Computed values

Q: What does r²SCAN give for Ca2YAg9 (R-3m)?
A: The width of the hyperbolic region is 0.00 eV and the absorptive part ε2 of the interband dielectric function averaged from 800 to 2500 nm is 40.

Task: estimate the r2SCAN+rVV10 result for Ba4IrCuZn2 (P-6m2).
Answer: DOS(EF) 0.58 per eV per atom

Task: estimate the r²SCAN result for LaAgAl (Imm2).
Answer: real permittivity ε′ at 633 nm -3.9 and imaginary dielectric function ε2(633 nm) 20

Task: estimate the r²SCAN result for TiZn3Ga3 (R-3m).
Answer: average partial charge on titanium by Bader partitioning 1.19 e, average partial charge on zinc by Bader partitioning -0.13 e and average partial charge on gallium by Bader partitioning -0.26 e

Task: estimate the DD-RSH-CAM result for a Ga antisite on the Ge site (Ga_Ge) in alpha-Ga4GeO8 (remark: further charges may be stable).
Answer: full width at half maximum of the emission band at room temperature for electron capture at charge 0 0.77 eV

Q: What does diffusion Monte Carlo on cohesion (with LDA's fixed nodes) give for Sr(SH)I (P21/m)?
A: The diffusion Monte Carlo cohesive energy is 3.47 eV per atom.

Task: estimate the r²SCAN result for Sr3Ga2P4 (C2/c).
Answer: root mean square displacement (RMSD) of Sr along the crystallographic a axis at 298 K 0.101 Å, rms displacement of Sr along the b axis at 298 K 0.095 Å, rms vibrational amplitude of strontium in the c direction at 298 K 0.123 Å, root mean square displacement (RMSD) of Ga along the crystallographic a axis at 298 K 0.092 Å, rms displacement of Ga along the b axis at 298 K 0.086 Å and rms vibrational amplitude of gallium in the c direction at 298 K 0.093 Å

Q: What does r²SCAN give for SrPdIn3 (Pnma)?
A: The calculated density is 7.15 g/cm3, the decomposition energy (negative if stable) is 27 meV per atom, the cohesive energy of the solid is 3.21 eV per atom and the total DOS at the Fermi energy is 0.37 per eV per atom.